At the GGA-PBE level, BaGa4Se7 in Pc shows a volume of the unit cell (Z = 2) of 668.4 Å³.
At the PET-MAD-S 1.6 (machine-learned potential) level, PbZnSe2 in P3m1 shows a volume of the conventional unit cell (4 atoms) of 121.1 Å³.
According to r²SCAN, MnCo10Al9 in P1 has a cell volume (20 atoms) of 232.6 Å³.
At the GGA-PBEsol level, Cd2Si2BiAs3 in C2 shows a cell volume (16 atoms) of 411.1 Å³ and a volume per atom of 25.70 Å³.